DFT results

Lu$_{4}$B$_{3}$C$_{4}$ [No. 2] | DFT-r2SCAN | unit cell volume (Z = 1) 137.8 Å³
Mn4Fe2GaSn [Pmmm] | DFT-PBEsol | unit cell volume 99.47 Å³ | number of atoms in the cell 8
AgPtTe$_{3}$ [No. 160] | optB86b-vdW | unit cell volume (hexagonal axes) 400.5 Å³ | number of atoms in the cell 15
VSi [P213] | DFT (LDA) | unit cell volume (8 atoms) 101.8 Å³
Bi$_{2}$Te$_{3}$ (dibismuth tritelluride) [No. 12] | r2SCAN+D4 | unit cell volume (Z = 4) 704.6 Å³ | volume per atom 35.23 Å³
Ir$_{2}$Zn$_{3}$ [No. 164] | vdW-DF-C09 | unit cell volume (5 atoms) 77.59 Å³ | volume per atom 15.52 Å³
MgGa$_{2}$GeN$_{4}$ [No. 38] | DFT-r2SCAN | unit cell volume 186.8 Å³ | number of atoms in the cell 16
AuMg3Zn2 [Amm2] | PET-OMat-S (machine-learned potential) | unit cell volume (12 atoms) 212.8 Å³
LiCu$_{2}$SbSe$_{4}$ [No. 121] | r2SCANh | unit cell volume (Z = 2) 374.0 Å³ | volume per atom 23.38 Å³
GaAl$_{3}$N$_{2}$P$_{2}$ [No. 35] | r2SCAN+D3(BJ)+SOC | unit cell volume 236.8 Å³ | number of formula units Z 2
NbW$_{2}$Mo [No. 6] | MACE-MPA-0 (machine-learned potential) | unit cell volume 65.75 Å³ | number of atoms in the cell 4
La$_{2}$Au$_{3}$Sb [No. 25] | PET-MAD-S 1.6 (machine-learned potential) | unit cell volume 153.5 Å³ | number of formula units Z 1 | volume per atom 25.58 Å³
CaCuGe$_{3}$ [No. 10] | DFT-r2SCAN | unit cell volume 192.3 Å³ | number of atoms in the cell 10 | volume per atom 19.23 Å³
Cu$_{2}$CdB$_{2}$O$_{6}$ [No. 14] | r2SCAN+U | unit cell volume 483.6 Å³ | number of atoms in the cell 44
Rb$_{2}$LiBiF$_{6}$ [No. 225] | PET-MAD-S 1.6+D3(BJ) (machine-learned potential) | unit cell volume (40 atoms) 637.2 Å³
Si$_{3}$Sn [No. 156] | GFN1-xTB (tight binding) | unit cell volume 96.49 Å³ | number of formula units Z 1
Lu$_{6}$FeSb$_{2}$ [No. 189] | DFT-r2SCAN | unit cell volume (Z = 1) 225.5 Å³
RuMo$_{3}$ [No. 11] | DFT-PBEsol | unit cell volume (8 atoms) 120.2 Å³ | volume per atom 15.03 Å³
Cu$_{3}$Pt [No. 139] | DFT-r2SCAN | unit cell volume (Z = 2) 100.2 Å³
BiSc(BO$_{3}$)$_{2}$ [No. 148] | r2SCAN+rVV10 | unit cell volume (hexagonal axes) 339.3 Å³ | number of formula units Z 3
wurtzite cadmium monoxide | MACE-MPA-0 (machine-learned potential) | unit cell volume 68.14 Å³ | number of atoms in the cell 4 | volume per atom 17.04 Å³
cotunnite-type barium dihydride | PET-MAD-S 1.6 (machine-learned potential) | unit cell volume 221.4 Å³ | number of atoms in the cell 12
HgBiAs [No. 160] | WC | unit cell volume (hexagonal axes, 9 atoms) 229.8 Å³
NaTiO(PO$_{4}$) [No. 15] | DFT-r2SCAN | unit cell volume (Z = 4) 359.0 Å³